Calculated properties

Task: estimate the r²SCAN result for LaRhBN [P4/nmm].
Answer: unit cell volume 112.5 Å³ and number of formula units Z 2

Q: What does PET-OMat-S (machine-learned potential) give for Ta$_2$W [P4/nmm]?
A: The unit cell volume (Z = 2) is 104.8 Å³.

Task: estimate the PET-OMAD-S (machine-learned potential) result for cubic Tl$_2$SiF$_6$ [Fm$\bar{3}$m].
Answer: unit cell volume (Z = 4) 597.8 Å³

Task: estimate the r²SCAN result for YNi$_2$Al$_2$ [P4/nmm].
Answer: cell volume V 162.4 Å³ and number of formula units Z 2

Task: estimate the PBEsol result for YScGaN$_3$ [Imm2].
Answer: unit cell volume 141.4 Å³ and number of atoms in the cell 12

Q: What does optB88-vdW give for Y$_4$P$_2$S$_3$ [P$\bar{6}$m2]?
A: The volume of the unit cell is 222.7 Å³ and the number of formula units Z is 1.

Task: estimate the PET-OMAD-S (machine-learned potential) result for GaY2BN4 [P3m1].
Answer: conventional cell volume (Z = 1) 106.7 Å³ and volume per atom 13.34 Å³

Q: What does PET-OMat-S (machine-learned potential) give for Fe$_5$GaAl$_2$ [I4/mmm]?
A: The unit-cell volume (Z = 2) is 188.3 Å³.